DFT results

Ni₂Cu₅Zn₅ [C2/m] by r²SCAN => reflectance (450 nm) 57 %, reflectance (550 nm) 68 %, reflectance (633 nm) 69 %, reflectance (650 nm) 69 %
Y3PdPt2In3 [P-62m] by r²SCAN => superconducting gap 0.43 meV, gap spread 44 %, London penetration depth 63 nm, coherence length 120 nm, Sommerfeld coefficient with phonon enhancement 30 mJ/(K² mol of formula units), states of both spins at Fermi level 0.85 per eV per atom
WTi₃Mo₂C₆ [C2/m], V_C× defect (next to 1 Mo, 3 Ti and 2 W), 36-atom cell, from the pure elements by PBEsol => formation energy 0.0 eV
AlB₄N₅ [I4̄], +4.5% biaxial strain in the (001) plane by rSCAN => volume 7 Å³/atom
ZrNbNiP [P2₁/m] by r²SCAN => electrons per atom (filled shells, P 3p) 3.7, band centre from the Fermi level (filled shells, P 3p) -4.74 eV
rutile TiO2 [P42/mnm], Cu on Ti's site by r2SCAN with HSE06 band edges (remark: further charges may be stable) => transition level above valence band (-1/-2) 1.37 eV, transition level below conduction band (-1/-2) 2.01 eV, transition level above valence band (-2/-3) 2.39 eV, transition level below conduction band (-2/-3) 0.99 eV
CaFe₂I₈ [C2/m] by r2SCAN+U+rVV10 => mean spins with what they induce (Fe) 5 μB
Ru3Os6Ga3Al3GeSi8 [P-1] by PBEsol => net magnetic moment 0.0 μB/atom
Al₂O₃ [Pbcn], N_O defect, site 8d at 0.15 0.39 0.4 by r2SCAN with HSE06 band edges => transition level above valence band (0/-1) 2.96 eV, transition level below conduction band (0/-1) 4.53 eV
BaIrRh2In4 [R-3m] by optB88-vdW (remark: doubtful: it includes the strain energy of another functional's geometry) => formation energy -0.2 eV/atom
amorphous Ge32S37Se31 by r2SCAN+rVV10 (remark: a learned potential made the glass) => density 3.342 g/cm³, Young's modulus 14.114 GPa, mean coordination 2.627, mean bond length 2.298 Å, formation energy -0.235 eV/atom
hexagonal Mn5Si3 [P63/mcm], at 600 K by r²SCAN => frequency below which heat is carried (50%) 90 cm-1, frequency below which heat is carried (90%) 224 cm-1
MgCdTe₂ [Pmn2₁], Teᵢ defect, in the growth that favours it most by r2SCAN+rVV10 with HSE06 band edges (remark: further charges may be stable) => formation energy with Fermi level at valence band top (charge +2) 1.44 eV, formation energy with Fermi level at valence band top (charge +1) 1.14 eV, formation energy with Fermi level at valence band top (charge 0) 1.40 eV, formation energy with Fermi level at valence band top (charge -1) 3.71 eV, formation energy with Fermi level at valence band top (charge -2) 5.89 eV
orthorhombic TlI (010) on a cubic Si (100) substrate, coincidence cell 3 by r2SCAN+rVV10 with HSE06 band edges => valence offset (film less substrate) -0.929 eV, conduction offset (film less substrate) 0.205 eV
CuAl₂S₃Br [Cm] by r²SCAN => mean distance from Al to its 4 nearest neighbours 2.277 Å
MgNi4O5(O2)2 [P2/c] by r²SCAN => nearest neighbours (O–O) 1.34 Å, nearest neighbours (Ni–O) 1.82 Å, nearest neighbours (Mg–O) 2.10 Å